Calculated properties

C10H8N6Se2Zn (Cmce), V_H defect, Wyckoff 16g, x = 0.11, y = 0.18, z = 0.06, equilibrium with the decomposition phases by r2SCAN+rVV10 with HSE06 band edges → formation energy for EF in the middle of the band gap 1.16 eV
Mg2Si2AsP3 (C2), V on Mg's site, in the growth that favours it most by r2SCAN with HSE06 band edges → formation energy for EF in the middle of the band gap 1.46 eV